Computed values

DFT-r2SCAN predicts that rhombohedral Li2UZrO6 (space group R3) has a mean Bader basin volume (Li) of 3.2 Å³, a mean Bader basin volume (U) of 14.1 Å³, a mean Bader basin volume (Zr) of 10.2 Å³ and a mean Bader basin volume (O) of 14.6 Å³. DFT-r2SCAN predicts that monoclinic TbMoO4Cl (space group C2/m) has a hole mass (along c) of 0.57 m_e. r2SCAN+D3(BJ) gives monoclinic InGeS3 (space group C2/m) (biaxial ε∥ = -3%, (001) plane) a lowest optical phonon at the zone centre (negative if imaginary) of 27.42 cm⁻¹. DFT-r2SCAN predicts that a tetragonal HfCuAu(0 0 1) slab (space group P4/nmm) has a work function of 5.20 eV. DFT-r2SCAN predicts that Mn3ScO6 (space group Ia-3) has a lowest optical vibration at Γ of 125 cm⁻¹. r2SCAN + SOC predicts that tetragonal CoPt6Ga (space group P4/mmm) has a magnetic anisotropy constant of 1.48 MJ/m³ and a magnetic anisotropy energy of 1.1 meV per magnetic atom. r2SCAN+rVV10 predicts that orthorhombic BiSn2Te3 (space group Immm) has an elastic constant (C44) of 1.9 GPa, an elastic constant (C55) of 44.1 GPa and an elastic constant (C66) of 2.0 GPa. DFT-HSE06 gives a tetragonal Cu4TiTe4(1 1 2) slab (space group I-42m) (terminated by Cu over 2 Cu, Cu and 4 Te, from the bulk band edges) a surface electron affinity of 3.99 eV.